Simulation summary

CdZnSi2P4 (I-4), vanadium substitutional on silicon | the study of a defect (r2SCAN, along one configuration coordinate) | defect luminescence FWHM at 300 K 0.22 eV | Huang–Rhys parameter S of the defect center 3.7